1. PdMgSi2 (P21/m): r²SCAN real permittivity ε′ at 633 nm 8.2, Im(ε) at 633 nm 15